Calculated properties

When TcO3Cl in P21/c is calculated with r2SCAN+rVV10, the hole mass (at 11° from c) is 4.1 m_e, the hole mass (along b) is 6.5 m_e and the hole mass (at 11° from the normal to the bc plane) is 15 m_e.
We ran PBEsol on Rb2AlH5 in P4/mmm and found that its hole mass (harmonic mean over directions) is 0.864 m_e, its shear modulus (Hill average) is 15.87 GPa, its Young's modulus (Hill average) is 37.94 GPa, its elastic constant C11 is 42.70 GPa and its elastic constant C12 is 1.15 GPa.
We ran r²SCAN on TiPd4Zn2Sn in P4/mmm and found that its formation energy is -0.51 eV per atom.
When CsCoZrSe3 in P21/m is calculated with r2SCAN+rVV10, the mean Bader charge (Cs) is 0.80 e, the mean Bader charge (Co) is 0.46 e, the mean Bader charge (Zr) is 1.98 e and the mean Bader charge (Se) is -1.08 e.
We ran PBEsol on Cu5Al2 in R-3m and found that its volume is 12.4 Å³ per atom.
We ran HSE06 on Rb6ZnCoO5 in Cm and found that its calculated least direct gap is 2.51 eV.
We ran r²SCAN on La2HfRh3As4 in P-4m2 and found that its mean Bader charge (La) is 1.57 e, its mean Bader charge (Hf) is 1.55 e, its mean Bader charge (Rh) is -0.67 e and its mean Bader charge (As) is -0.67 e.
We ran r2SCAN+rVV10 on Fm-3m Rb2O(100)/P63mc ZnO(10-10) and found that its work of separation is 0.548 J/m² and its shortest distance across is 2.91 Å.
We ran r2SCAN+rVV10 on TlCuBiCl6 in C2 (remark: doubtful: it includes the strain energy of another functional's geometry) and found that its formation energy is -1.04 eV per atom.
When Ta3Ge in Cmcm is calculated with PBEsol, the density is 14.93 g/cm³, the energy above competing phases is 111 meV/atom and the states at Fermi level is 0.64 per eV per atom. Experiment gives Ta3Ge (Fe3P type, I-4) a density of 14.83 g/cm³ (X-ray density, X-ray powder diffraction).
We ran r2SCAN+rVV10 on Tl2PaNp2Se6 in C2/m and found that its volume is 32.3 Å³ per atom.
We ran r²SCAN on NbCuSi in P4/nmm and found that its density is 7.33 g/cm³, its energy above competing phases is -31 meV/atom, its cohesive energy is 5.52 eV/atom and its states at Fermi level is 0.15 per eV per atom.
When Cs3F2Cl in P-3m1 is calculated with WC, the bulk modulus is 22 GPa.
When the (001) surface of Nb5Ga in Cmmm (ending in 3 Nb over Nb2Ga and, on the other side, ending in Nb2Ga over 3 Nb) is calculated with r²SCAN, the mean surface energy is 2.42 J/m² and the mean tensile surface stress averaged over directions is 2.8 N/m.
When La3YCu2O8 in P4mm is calculated with r²SCAN, the elastic constant (C11) is 251 GPa, the elastic constant (C12) is 149 GPa, the elastic constant (C13) is 70.1 GPa, the elastic constant (C33) is 234 GPa, the elastic constant (C44) is 36.2 GPa and the elastic constant (C66) is 122 GPa.
We ran r²SCAN on YP5O14 in Pnma and found that its electron effective mass is 0.57 electron masses.
We ran mBEEF on SnGeO4 in Cmmm and found that its hole mass (harmonic mean over directions) is 1.418 m_e.
When TaVCSe2 in P3m1 (on the lattice of TaNbCSe2) is calculated with HISS, the calculated band gap is 0.00 eV.
We ran HSE06 on the Li(Al)–Zn(Al) center in wurtzite AlN and found that its transition level above valence band (-2/-3) is 2.73 eV and its transition level below conduction band (-2/-3) is 2.87 eV.
We ran r2SCAN+U on A-site-ordered perovskite LaCu3Cr4O12 and found that its formation energy is -1.97 eV per atom.
We ran HSE06 on Zn2SnS4 in P-42m and found that its calculated band gap is 2.28 eV.
When Mg2Sb in P4/nmm is calculated with r²SCAN, the permittivity at 633 nm (ε1) is 5.0 and the permittivity at 633 nm (ε2) is 14.
We ran r²SCAN on CoPd4Pt in C2/m and found that its resistivity times mean free path along worst axis is 10.1 ×10⁻¹⁶ Ω m² and its spin polarisation of current is 21 %.
When a neutral Cd vacancy (site 6 of 7) in Cd7ZnS7Te in R3m (48-atom cell) is calculated with EV93, the calculated widest gap near the Fermi level is 1.119 eV and the calculated gap between filled and empty levels is 0.000 eV.
When P6/mmm LaZn5(10-10)/Pnma CaTiO3(010) is calculated with r2SCAN+rVV10 (remark: this method failed a lab check: work of separation), the work of separation is 1.60 J/m².
When KCdClBr2 in P21/m (on the lattice of RbCdClBr2) is calculated with PBEsol, the lowest optical phonon at the zone centre (negative if imaginary) is 38.63 cm⁻¹, the mean electronic relative permittivity is 3.281 and the long-wavelength refractive index (mean over directions) is 1.811.
We ran DD-RSH-CAM on V(N) in C9H5N3 in P21/c (site 4e at 0.38 0.04 0.66) and found that its transition level above valence band (+1/0) is 0.33 eV, its transition level below conduction band (+1/0) is 4.11 eV, its transition level above valence band (0/-1) is 2.95 eV and its transition level below conduction band (0/-1) is 1.49 eV.
When BaNpTcO6 in P312 is calculated with r²SCAN, the hole mass (in the ab plane) is 2.6 m_e.
When Zr2Pd4ZnAl in P-3m1 is calculated with r²SCAN, the states at the Fermi level is 0.61 per eV per atom.
We ran PBEsol+DMFT on CoNiCu3Al5 in P4mm and found that its largest lasting moment of a d shell in the paramagnet is 0.309 μB and its largest instantaneous moment of a d shell is 1.322 μB.
We ran HSE06 on LaNiCuGa in R3m and found that its density of states within about 0.2 eV of the Fermi level is 0.595 states/eV per atom, its mean Fermi velocity is 4.554 10⁵ m/s, its shear modulus (Hill average) is 33.00 GPa, its Young's modulus (Hill average) is 87.15 GPa, its elastic constant C11 is 148.7 GPa and its elastic constant C12 is 71.46 GPa.
We ran r2SCAN+rVV10 with HSE06 band edges on Se(i) in Zn3TeSe2 in Cc and found that its unpaired electrons (charge +2) is 0.00, its unpaired electrons (charge +1) is 1, its unpaired electrons (charge 0) is 0.00 and its unpaired electrons (charge -2) is 0.00.